Computed values

CuNiZr<sub>4</sub> (I422, tetragonal) by mBEEF -> unit-cell volume 219.9 Å³, number of formula units Z 2
AlCu<sub>3</sub> (Pmmn, orthorhombic) by r2SCAN meta-GGA -> unit-cell volume 96.32 Å³, number of atoms in the cell 8
Na2S3 (Cmc21) by DFT (PBEsol) -> unit-cell volume 410.4 Å³, number of atoms in the cell 20
AgIn2Bi (R3m) by r2SCAN+rVV10 -> unit-cell volume (hexagonal axes, 12 atoms) 317.6 Å³
CSi<sub>4</sub>Sn<sub>3</sub> (Cm, monoclinic) by r2SCAN meta-GGA -> unit-cell volume (Z = 2) 348.5 Å³
Cd<sub>2</sub>OS (I-42d, tetragonal) by HSE06 hybrid DFT -> unit-cell volume 325.0 Å³, number of atoms in the cell 16
cadmium selenide (P3<sub>1</sub>21, trigonal) by PET-MAD-S 1.6 (machine-learned potential) -> unit-cell volume (Z = 3) 152.8 Å³, volume per atom 25.47 Å³
GeSnZr (Cmcm, orthorhombic) by DFT (PBEsol) -> unit-cell volume 3427 Å³, number of formula units Z 52, volume per atom 21.97 Å³